Computed values

We ran r2SCAN0 on C₈H₆BrN₃O₂ (P-1, #2) (pressure: 4 GPa) and found that its theoretical energy gap is 4.26 eV.
When MgSr₂Te₃ (P-3m1, #164) (P3m1-ordered, unlike-pair fraction 33%) is calculated with DD-r2SCANH, the theoretical energy gap is 2.77 eV.
When SnZrSe₃S (Pmn2₁, #31) is calculated with DFT-HSE06, the theoretical energy gap is 0.44 eV.
When CoCuAc₂O₆ (C2/m, #12) is calculated with DFT-HSE06, the theoretical energy gap is 1.22 eV.
We ran mBEEF on TiMoRuCo3 (R3m) and found that its theoretical energy gap is 0.00 eV.
When NaYGeCl6 (P-31c) is calculated with DFT-HSE06, the theoretical energy gap is 5.19 eV.
When W₇Zr₂₄CrN₄₈ (Cm, #8) is calculated with DFT-HSE06, the theoretical energy gap is 2.52 eV.
When GaCu₂CaF₈ (C2/m, #12) is calculated with r2SCAN+U, the theoretical energy gap is 0.00 eV.